First-principles data

rutile vanadium(IV) oxide, P = 10 GPa / PBEsol+DMFT / long-time d-shell moment in the paramagnet (maximum over sites): 0.601 μ_B / maximum short-time (τ = 0) d-shell moment: 1.569 μ_B / quasiparticle mass enhancement: 1.913
TiCo<sub>8</sub>(110) surface (I4/mmm), film thickness 10.5 Å / PBEsol+DMFT / long-time d-shell moment in the paramagnet (maximum over sites): 1.344 μ_B / maximum short-time (τ = 0) d-shell moment: 1.767 μ_B / quasiparticle mass enhancement: 3.151
Pd<sub>3</sub>Se<sub>4</sub> (C2/m), -1% [100] uniaxial strain / PBEsol+DMFT / long-time d-shell moment in the paramagnet (maximum over sites): 0.050 μ_B / maximum short-time (τ = 0) d-shell moment: 0.933 μ_B / quasiparticle mass enhancement: 1.058
CoPt<sub>7</sub>Si<sub>2</sub> (I4/mmm) / PBEsol+DMFT / long-time d-shell moment in the paramagnet (maximum over sites): 1.802 μ_B / maximum short-time (τ = 0) d-shell moment: 1.980 μ_B